Calculated properties

crystal  space group  functional  result
tetragonal IrCu  P4/nmm, #129  DFT (PBEsol)  volume of the conventional unit cell 51.26 Å³; number of atoms in the cell 4
hexagonal NdPtSb  P63mc, #186  DFT (PBE)  unit cell volume (Z = 2) 147.4 Å³
rhombohedral CsK2AcI6  R3, #146  r2SCAN+rVV10  conventional cell volume (hexagonal axes, 30 atoms) 1556 Å³; volume per atom 51.85 Å³
hexagonal Fe6AlGaSi4  P6/mmm, #191  DFT (r2SCAN)  volume of the unit cell 160.6 Å³; number of formula units Z 1